Calculated properties

K2Li(NH2)3 [P42/m, #84] was studied in r2SCAN, where its highest lattice vibrational frequency equals 3457 cm-1, its DOS-weighted average phonon frequency ωav equals 906 cm-1, its Debye temperature θD from the average phonon frequency equals 1738 K, its maximum phonon gap equals 1788 cm-1, its ZPVE equals 168.5 meV atom⁻¹ and its specific heat at constant volume at 298 K equals 1.42 J/g·K.
Ag(O2)F [Cmcm, #63] was studied in r2SCAN+rVV10, where its highest lattice vibrational frequency equals 1500 cm-1.
Within r2SCAN+rVV10, Sn3IrS8 [C2/m] is found to have a highest lattice vibrational frequency of 352 cm-1, a DOS-weighted average phonon frequency ωav of 219 cm-1, a Debye temperature θD from the average phonon frequency of 419 K, a maximum phonon gap of 27 cm-1, a ZPVE of 40.6 meV atom⁻¹ and a specific heat at constant volume at 298 K of 0.335 J/g·K.
Fe3GaGe2 [P6/mmm, #191] was studied in r2SCAN, where its highest lattice vibrational frequency equals 321 cm-1, its DOS-weighted average phonon frequency ωav equals 201 cm-1, its Debye temperature θD from the average phonon frequency equals 385 K, its maximum phonon gap equals 0 cm-1, its ZPVE equals 37.4 meV atom⁻¹ and its specific heat at constant volume at 298 K equals 0.359 J/g·K.
Within r2SCAN+U, NiV(BO3)2 [P-1] is found to have a highest lattice vibrational frequency of 1376 cm-1, a highest longitudinal-optic mode frequency at the Brillouin zone centre of 1376 cm-1, a DOS-weighted average phonon frequency ωav of 547 cm-1, a Debye temperature θD from the average phonon frequency of 1049 K, a maximum phonon gap of 205 cm-1 and a ZPVE of 101.7 meV atom⁻¹.
ZnNiF4 [P-1] was studied in r2SCAN+U, where its highest lattice vibrational frequency equals 609 cm-1, its highest longitudinal-optic mode frequency at the Brillouin zone centre equals 609 cm-1, its DOS-weighted average phonon frequency ωav equals 268 cm-1, its Debye temperature θD from the average phonon frequency equals 514 K, its maximum phonon gap equals 44 cm-1 and its ZPVE equals 49.9 meV atom⁻¹.
CaSn2O3 [Pnma, #62] was studied in r2SCAN+rVV10, where its highest lattice vibrational frequency equals 713 cm-1, its highest longitudinal-optic mode frequency at the Brillouin zone centre equals 713 cm-1, its DOS-weighted average phonon frequency ωav equals 275 cm-1, its Debye temperature θD from the average phonon frequency equals 527 K, its maximum phonon gap equals 0 cm-1 and its ZPVE equals 51.1 meV atom⁻¹.
Na3VOS3 [Cmc21, #36] was studied in r2SCAN, where its highest lattice vibrational frequency equals 917 cm-1, its highest longitudinal-optic mode frequency at the Brillouin zone centre equals 917 cm-1, its DOS-weighted average phonon frequency ωav equals 234 cm-1, its Debye temperature θD from the average phonon frequency equals 449 K, its maximum phonon gap equals 351 cm-1 and its ZPVE equals 43.6 meV atom⁻¹.
cesium silver indium chloride double perovskite was studied in r2SCAN+rVV10, where its highest lattice vibrational frequency equals 301 cm-1, its DOS-weighted average phonon frequency ωav equals 118 cm-1, its Debye temperature θD from the average phonon frequency equals 226 K, its maximum phonon gap equals 20 cm-1, its ZPVE equals 21.9 meV atom⁻¹ and its specific heat at constant volume at 298 K equals 0.343 J/g·K.
Within r2SCAN, Sr2Cu2O5 [Pbam] (remark: may be too low, without LO-TO splitting) is found to have a highest lattice vibrational frequency of 599 cm-1.
CsNH2SO3 (cesium sulfamate) [P21/c, #14] was studied in r2SCAN, where its highest lattice vibrational frequency equals 3443 cm-1, its highest longitudinal-optic mode frequency at the Brillouin zone centre equals 3443 cm-1, its DOS-weighted average phonon frequency ωav equals 776 cm-1, its Debye temperature θD from the average phonon frequency equals 1490 K, its maximum phonon gap equals 1686 cm-1 and its ZPVE equals 144.4 meV atom⁻¹.
Within r2SCAN, Na3NbO4 (sodium orthoniobate) [C2/m, #12] is found to have a highest lattice vibrational frequency of 781 cm-1, a DOS-weighted average phonon frequency ωav of 323 cm-1, a Debye temperature θD from the average phonon frequency of 619 K, a maximum phonon gap of 13 cm-1, a ZPVE of 60.0 meV atom⁻¹ and a specific heat at constant volume at 298 K of 0.708 J/g·K.
Within r2SCAN, Y2MgCu2 [P4/mbm] is found to have a highest lattice vibrational frequency of 217 cm-1, a DOS-weighted average phonon frequency ωav of 133 cm-1, a Debye temperature θD from the average phonon frequency of 255 K, a maximum phonon gap of 0 cm-1, a ZPVE of 24.7 meV atom⁻¹ and a specific heat at constant volume at 298 K of 0.365 J/g·K.
LaAl(BO3)2 [R-3, #148] was studied in r2SCAN, where its highest lattice vibrational frequency equals 1401 cm-1, its highest longitudinal-optic mode frequency at the Brillouin zone centre equals 1401 cm-1, its DOS-weighted average phonon frequency ωav equals 543 cm-1, its Debye temperature θD from the average phonon frequency equals 1041 K, its maximum phonon gap equals 267 cm-1 and its ZPVE equals 100.9 meV atom⁻¹.
Sr2P2O7 [Pnma] was studied in r2SCAN, where its highest lattice vibrational frequency equals 1207 cm-1 and its highest longitudinal-optic mode frequency at the Brillouin zone centre equals 1207 cm-1.
Within r2SCAN, Y6ZrO12 [R-3, #148] (remark: may be too low, without LO-TO splitting) is found to have a highest lattice vibrational frequency of 702 cm-1.
Li2ZnGeO4 (lithium zinc germanate) [Pc, #7] was studied in r2SCAN, where its highest lattice vibrational frequency equals 814 cm-1, its highest longitudinal-optic mode frequency at the Brillouin zone centre equals 814 cm-1, its DOS-weighted average phonon frequency ωav equals 401 cm-1, its Debye temperature θD from the average phonon frequency equals 769 K, its maximum phonon gap equals 123 cm-1 and its ZPVE equals 74.5 meV atom⁻¹.
Within r2SCAN+rVV10, SrHgGeSe4 [Ama2, #40] is found to have a highest lattice vibrational frequency of 306 cm-1, a highest longitudinal-optic mode frequency at the Brillouin zone centre of 306 cm-1, a DOS-weighted average phonon frequency ωav of 129 cm-1, a Debye temperature θD from the average phonon frequency of 248 K, a maximum phonon gap of 41 cm-1 and a ZPVE of 24.1 meV atom⁻¹.
Within r2SCAN, CaMn4Al8 [I4/mmm, #139] is found to have a highest lattice vibrational frequency of 395 cm-1, a DOS-weighted average phonon frequency ωav of 231 cm-1, a Debye temperature θD from the average phonon frequency of 442 K, a maximum phonon gap of 0 cm-1, a ZPVE of 42.9 meV atom⁻¹ and a specific heat at constant volume at 298 K of 0.611 J/g·K.
BaRu2O6 [P-31m, #162] was studied in r2SCAN, where its highest lattice vibrational frequency equals 654 cm-1, its DOS-weighted average phonon frequency ωav equals 351 cm-1, its Debye temperature θD from the average phonon frequency equals 673 K, its maximum phonon gap equals 59 cm-1, its ZPVE equals 65.3 meV atom⁻¹ and its specific heat at constant volume at 298 K equals 0.394 J/g·K.
Within r2SCAN, RbGeIO6 [P312, #149] is found to have a highest lattice vibrational frequency of 746 cm-1, a highest longitudinal-optic mode frequency at the Brillouin zone centre of 746 cm-1, a DOS-weighted average phonon frequency ωav of 391 cm-1, a Debye temperature θD from the average phonon frequency of 751 K, a maximum phonon gap of 55 cm-1 and a ZPVE of 72.8 meV atom⁻¹.
Within r2SCAN, Mn2Co3Ga [P-3m1, #164] is found to have a highest lattice vibrational frequency of 312 cm-1, a DOS-weighted average phonon frequency ωav of 219 cm-1, a Debye temperature θD from the average phonon frequency of 420 K, a maximum phonon gap of 0 cm-1, a ZPVE of 40.7 meV atom⁻¹ and a specific heat at constant volume at 298 K of 0.381 J/g·K.
Cs2PdCl4 [P4/mmm] was studied in r2SCAN+rVV10, where its highest lattice vibrational frequency equals 326 cm-1, its highest longitudinal-optic mode frequency at the Brillouin zone centre equals 326 cm-1, its DOS-weighted average phonon frequency ωav equals 135 cm-1, its Debye temperature θD from the average phonon frequency equals 258 K, its maximum phonon gap equals 70 cm-1 and its ZPVE equals 25.0 meV atom⁻¹.
FeU2S5 [C2/c, #15] was studied in r2SCAN, where its highest lattice vibrational frequency equals 341 cm-1, its highest longitudinal-optic mode frequency at the Brillouin zone centre equals 339 cm-1, its DOS-weighted average phonon frequency ωav equals 184 cm-1, its Debye temperature θD from the average phonon frequency equals 353 K, its maximum phonon gap equals 0 cm-1 and its ZPVE equals 34.2 meV atom⁻¹.